We ran r²SCAN+U on Sr2MnTeO6 in I4/m and found that its maximum local spin magnetic moment μ_spin within a sphere is 4.18 Bohr magnetons. When Sr2AlOsO6 in Fm-3m is calculated with DFT (r2SCAN), the maximum local spin magnetic moment μ_spin within a sphere is 1.29 Bohr magnetons. We ran DFT (r2SCAN) on NaPdUS3 in Cmcm and found that its maximum local spin magnetic moment μ_spin within a sphere is 1.43 Bohr magnetons. When C3H10Mn2N2Se2 in Cmc21 is calculated with r²SCAN+rVV10, the maximum local spin magnetic moment μ_spin within a sphere is 4.01 Bohr magnetons, the mean spin splitting ⟨ΔEs⟩ of the filled bands (topmost 1 eV) is 0.001 eV, the splitting between spin-up and spin-down bands averaged over the bottom 1 eV of empty states is 0.003 eV and the stabilization energy of the best altermagnetic state over the best competing magnetic state is 0.2 meV per magnetic atom.